DFT results

dilithium oxide [Fm-3m] was studied in r²SCAN, where its electron-phonon contribution to the band gap temperature coefficient at 300 K (fixed lattice) equals -0.29 meV/K, its zero-point vibrational correction to the bandgap without lattice expansion equals -577 meV and its constant-volume vibrational band-gap renormalisation at 300 K equals -604 meV. ordered In0.5Ga0.5As [I-42d] was studied in r²SCAN, where its lattice dilation term of the bandgap temperature coefficient at 300 K equals -0.11 meV/K, its lattice expansion contribution to the zero-point renormalization of the band gap equals -24 meV and its ΔEg(300 K) from thermal expansion (incl. zero-point) equals -41 meV.